DFT results

Q: What does DFT-r2SCAN give for HfNbN [P3m1]?
A: The resistivity at 300 K is 33.5 μΩ cm.

Task: estimate the r2SCAN+rVV10 result for ZrCuSiAs [P4/nmm].
Answer: energy of formation -0.70 eV per atom

Q: What does DFT-r2SCAN give for Ba2CaTi3O9 [Amm2]?
A: The volume is 12.5 Å³ per atom.

Task: estimate the DFT-r2SCAN result for LaSbO3 [P21/c].
Answer: volume 18.6 Å³ per atom

Task: estimate the r2SCAN, from the optical spectrum result for Zr3In2Pb3C2 [R-3m].
Answer: plasma energy of the free electrons 5.11 eV

Q: What does rVV10 give for a sheet of GeSb2Se2Te2 [Cm] (1 layer)?
A: The cleavage energy is 0.48 J/m².

Task: estimate the DFT-r2SCAN result for Nb2Tl13In2S3 [P-6m2].
Answer: energy of formation -0.31 eV per atom

Q: What does DFT-r2SCAN give for GdHfH4 [P4/mmm]?
A: The energy of formation is -0.63 eV per atom.

Q: What does MS2 give for GaBAs2 [P-4m2] (under biaxial strain of +2.4% in the (001) plane)?
A: The volume is 18.5 Å³ per atom.

Q: What does DFT-r2SCAN give for Na2AcCmPo4 [P2/m]?
A: The volume is 37.5 Å³ per atom.

Q: What does PBEsol+DMFT at 600 K with U = 5.7 eV give for Pr2Ti2O3Se2 [I4/mmm] (u: 5.7, double counting: following, kelvin: 600) (remark: 4f levels left out)?
A: The magnetic ions' share of the states at the poorer edge of the gap by DMFT, taken as 0 if there is no gap or a wide band sets it is 0.0 %.

Q: What does DFT-r2SCAN give for Na2CdSn [P63/mmc] (wavelength: 633, thickness: 10)?
A: The reflectance at 633 nm is 49 %, the plasmonic quality −ε1/ε2 at 633 nm is 0.00, the lightness L* is 79, the redness a* is -4, the yellowness b* is -2 and the chroma C* is 5.

Task: estimate the r2SCAN+rVV10 result for Rb2HgCl4 [I4/mmm].
Answer: density 3.83 g/cm³, energy above competing phases 28 meV/atom and cohesive energy 2.78 eV/atom

Q: What does DFT-r2SCAN give for HfAuIn [F-43m]?
A: The density is 12.25 g/cm³ and the cohesive energy is 4.58 eV/atom.

Q: What does DFT-r2SCAN give for PtZnSb [F-43m]?
A: The net moment is 0.00 μB per atom.

Task: estimate the linear response in PBEsol result for NaAuBi [F-43m].
Answer: electron-phonon coupling λ 0.37

Task: estimate the BLYP result for IrAu [Pm-3m].
Answer: density of states within about 0.2 eV of the Fermi level 1.885 states/eV per atom and mean Fermi velocity 3.218 10⁵ m/s

When unstrained BP (zincblende, F-43m) is measured, the electron mass is 0.67 m_e (300 K).
Task: estimate the PBE+D3(BJ) result for cubic BP (under biaxial strain of -1.5% in the (111) plane).
Answer: mean electron mass 0.33 electron masses

Q: What does r2SCAN+U give for VOClF [Ima2]?
A: The density is 2.99 g/cm³.

Q: What does AM05 give for HfSnC2 [P-4m2]?
A: The volume is 15.9 Å³ per atom.

As measured, unstrained Ti2AlC (211 MAX phase, P63/mmc) has a resistivity of 36 μΩ cm (300 K).
Task: estimate the DFT-PBEsol result for Ti2AlC MAX phase [P63/mmc] (+2% biaxial strain in the (0001) plane, other dimensions held).
Answer: resistivity at 300 K 12.5 μΩ cm

Q: What does r2SCAN+rVV10 give for Ba3Au2F4 [I4/mmm]?
A: The net moment is 0.00 μB per atom.

Q: What does DFT-r2SCAN give for ZnAl2 [Pnma]?
A: The net moment is 0.00 μB per atom.

Task: estimate the r2SCAN+rVV10 result for Rb6(As2O7)(ClO4)2 [R-3m].
Answer: density 3.39 g/cm³, energy above competing phases 97 meV/atom and cohesive energy 3.51 eV/atom